Computed values

formula  space group  method  result
rock-salt HfN  Fm-3m  DFT-r2SCAN  unit cell volume (8 atoms) 92.64 Å³
Ge4STeSe2  Pm  rVV10  unit cell volume 205.4 Å³; number of formula units Z 1
half-Heusler ZrPtSn  -  DFT-r2SCAN  volume of the unit cell (Z = 4) 259.6 Å³
Pt1 Ru4 Ti3  Pmmm, orthorhombic  DFT-PBEsol  unit-cell volume (8 atoms) 113.6 Å³; volume per atom 14.21 Å³
As3 Ga3 N1 Sb1  Amm2, orthorhombic  DFT-HSE06  unit cell volume (16 atoms) 341.2 Å³
Bi1 Ge1 Sb1 Te4  I-4m2, tetragonal  DFT-r2SCAN  cell volume 456.5 Å³; number of formula units Z 2; volume per atom 32.61 Å³
NaSiBO4  R3c  r2SCAN+rVV10  conventional cell volume (hexagonal axes, 126 atoms) 1675 Å³; volume per atom 13.29 Å³
Nd1 Ni1 Sn2  Cmmm, orthorhombic  DFT-r2SCAN  unit cell volume (Z = 4) 365.6 Å³
Cd1 Hg1 Se1 Te1  Pmm2, orthorhombic  MACE-MPA-0+D3(BJ) (machine-learned potential)  unit-cell volume 128.7 Å³; number of formula units Z 1
K2PtCl6  P4/mnc  PET-OMAD-S (machine-learned potential)  unit cell volume 462.4 Å³; number of formula units Z 2
H1 La3 Pb1  Pm-3m, cubic  DFT-PBEsol  volume of the unit cell 127.3 Å³; number of atoms in the cell 5
Al5 Ba3  P6$_{3}$/mmc, hexagonal  DFT-r2SCAN  volume of the unit cell 469.4 Å³; number of formula units Z 2